{"formula": "Ca2FeO4", "sg": "Pbam", "xc": "r²SCAN+U", "unit cell volume [Å³]": 167.2, "number of formula units Z": 2, "volume per atom [Å³]": 11.94}
{"formula": "CoAs", "sg": "Pnma", "xc": "optB88-vdW", "volume of the unit cell (Z = 4) [Å³]": 109.9}
{"formula": "Sn₂GeSi₅", "sg": "No. 8", "xc": "GFN1-xTB (tight binding)", "unit-cell volume [Å³]": 388.8, "number of formula units Z": 2}
{"formula": "Y2Co12P7", "sg": "P-6", "xc": "DFT-r2SCAN", "unit-cell volume (21 atoms) [Å³]": 249.5}